According to r2SCAN+rVV10, PtTe5 [Cmmm] has a reflectance at 450 nm of 69 %, a reflectance at 550 nm of 75 %, a reflectance at 633 nm of 73 % and a reflectance at 650 nm of 72 %.

According to r2SCAN+rVV10, P42/nmc HfO2(101) on Fm-3m PbF2(111) has a work of separation of 1.17 J/m², a minimum distance across the interface d_min of 2.09 angstrom and an interface dipole Δ of 0.72 eV.

According to r2SCAN, ordered TiGa0.2Al0.8 [P4/mmm] has an avg. Bader charge (Ti) of 0.80 e, an avg. Bader charge (Ga) of -0.97 e and an avg. Bader charge (Al) of -0.76 e.

According to r2SCAN+U+rVV10, Br8CrNa5 [Cmmm] has an energy above the convex hull of 21 meV/atom and a mass per unit volume of 3.44 g cm⁻³.

At the r2SCAN+rVV10 shifted to the HSE06 gap level, BaSn5Te6 [C2/m] shows a calculated blueshift of the absorption onset from the bandgap of 0.19 eV, an optical absorption edge at 10 μm⁻¹ (direct transitions only) of 1.15 eV, a direct-transition absorption coefficient α(589 nm) of 91 per μm and an ideal PCE at 0.5 μm absorber thickness (direct transitions only) of 22.3 %.

At the r2SCAN level, Ti5Hg3 [P4/mmm] (remark: the magnetic order is undecided) shows a largest local moment of 1.01 Bohr magnetons, a saturation magnetization of 0.00 T, a Fermi-level spin polarization magnitude of 0.00 % and a magnetic energy difference ΔE = E_other − E_FM (lowest-energy other order) of -2 meV per magnetic atom.

At the r2SCAN level, HgYb [Pm-3m] (remark: metallic, and in good metals electrons carry most of the heat) shows a bulk-to-shear modulus ratio of 2.01, a longitudinal wave speed c_L of 2.70 km/s, a transverse acoustic velocity of 1.47 km/s, an average speed of sound of 1.64 km/s, a Debye temperature (Θ_D) of 167 K and a minimum lattice contribution to the thermal conductivity of 0.36 W m⁻¹ K⁻¹.

According to r2SCAN, Ba3O6Tc [C2/m] (remark: the magnetic order is undecided) has a largest local moment of 0.51 Bohr magnetons, a saturation magnetization of 0.00 T and a magnetic energy difference ΔE = E_other − E_FM (lowest-energy other order) of -5 meV per magnetic atom.

At the r2SCAN+rVV10 level, Al4Ir2NiRu [P4mm] shows a calculated VBM–CBM gap of 0.00 eV.

According to r2SCAN, V14WAl [Cmmm] has an occupation n_3d per V atom of 4.0, a vanadium 3d band centre (filled states only, Fermi level at zero) of -1.47 eV, an occupation n_5d per W atom of 5.2, a tungsten 5d band centre (filled states only, Fermi level at zero) of -2.26 eV, an occupation n_3p per Al atom of 2.7 and an aluminum 3p band centre (filled states only, Fermi level at zero) of -2.82 eV.

At the r2SCAN level, N3Ru2Zr [P4/mmm] shows an average volume per atom of 10.7 Å^3/atom.

According to r2SCAN+rVV10, a film of orthorhombic Cs2Se3 (010) on monoclinic alumina (100) has a work of separation of 0.40 J/m², a minimum distance across the interface d_min of 2.76 angstrom and an interface dipole Δ of -1.43 eV.

At the r2SCAN+rVV10 level, Y2CBr2 [P-3m1] shows an energy above the convex hull of 0.0 meV/atom, a cohesion energy of 5.43 eV per atom and a mass per unit volume of 4.90 g cm⁻³.

At the HSE06 level, HfO8W2(110) [P2_13] (outermost layer O (out of Hf2W2O5), subsurface O, W, O, O, 2 O, O, Hf2W2O4 (out of Hf2W2O5) and O, from the bulk band edges) shows a CBM depth below vacuum of 4.54 eV.

According to PBEsol, AgCuIn [I4mm] has a lowest zone-center optical phonon frequency (negative if imaginary) of 112.8 1/cm.

According to r2SCAN, Ni5Zn [Pmmn] has an avg. Bader charge (Ni) of -0.06 e and an avg. Bader charge (Zn) of 0.31 e.

At the PBEsol+DMFT level, CuPd4In [Cmmm] shows a largest persistent d-electron local moment in the paramagnet of 0.019 Bohr magnetons, a maximum short-time (τ = 0) d-shell moment of 0.641 Bohr magnetons and a mass enhancement factor of 1.030.

At the r2SCAN level, AlCNSi [P3m1] (no spin) shows a mass per unit volume of 3.16 g cm⁻³ and a cohesion energy of 5.63 eV per atom.

At the r2SCAN+rVV10 level, As2Te3 [P63cm] shows a shear modulus of 12 GPa and a Young's modulus of 28 GPa.

At the r2SCAN level, CeNORb [R3m] shows an avg. Bader charge (Rb) of 0.78 e, an avg. Bader charge (Ce) of 2.11 e, an avg. Bader charge (O) of -1.32 e and an avg. Bader charge (N) of -1.57 e.

According to r2SCAN, BaGe2NiRu [I-4m2] has a basal-plane ρ_e-ph at 300 K of 31.52 μΩ·cm, a phonon-limited resistivity along the c axis at 300 K of 18.08 μΩ·cm, an electron-phonon coupling parameter of 0.182 and a mean free path l_e of conduction electrons at 300 K of 12.07 nm.

According to PBEsol, Se_{S} (q = 0) (site 1 of 9) in a sheet of Mo3S9SeW2 (30-atom cell) (remark: doubtful) has a CBM depth below vacuum of 3.83 eV.

According to r2SCAN+rVV10, monolayer WSSe (Se side down) contacted by purple plague (111) has an unrelaxed separation energy per unit area of 0.489 J/m², a vertical distance between the monolayer and the surface of 2.756 angstrom, a WF of the contact of 4.419 eV and a sheet-induced vacuum level shift of 0.455 eV.

At the r2SCAN level, LaS3Sn [Pnma] shows a shortest Sn–S bond length of 2.53 angstrom and a shortest La–S bond length of 3.04 angstrom.

At the r2SCAN level, EuNaPd4 [F-43m] shows a reflectance at 450 nm of 54 %, a reflectance at 550 nm of 58 %, a reflectance at 633 nm of 57 % and a reflectance at 650 nm of 57 %.

At the r2SCAN level, ordered Mg4In2.5Ga0.5 [I-4] shows a ΔE_f of -0.04 eV per atom.

At the the study of a defect in DD-RSH-CAM (with r2SCAN's lattice and size correction) level, Hg_{i} in Mg2S2SeZn [Cmc2_1] shows a DD-RSH-CAM donor ionization energy of 2.22 eV and a depth of the deepest CTL from the closest band edge (DD-RSH-CAM functional) of 2.22 eV.

At the r2SCAN+rVV10 level, C6H8Cl2O4Pb2 [P2_1/c] shows a calculated dE_g^dir/d ln V of 3.15 eV and a bulk modulus −V(∂P/∂V) of 31.4 GPa.

According to r2SCAN+U, NiSc2GeO6 [R3] has a Ge quadrupolar coupling constant C_Q (absolute value) of 3.39 MHz and a highest ν_NQR(Ge) of 0.565 MHz.

According to LDA, Ag3Mg4Rh2(10-10) [P-3m1] (7.7 Å film) (remark: doubtful: it includes the strain energy of another functional's geometry) has a surface formation energy of 1.77 J/m².

At the r2SCAN level, Au5In [C2/m] shows a lightness in the CIE L*a*b* color space of 86, a color coordinate a* of 2, a b* of 10 and a CIELAB chroma of 10.

At the r2SCAN level, BPt3Y(101) [P4mm] (outermost layer Pt, subsurface Pt and B) shows an E_vac − E_F of 4.63 eV.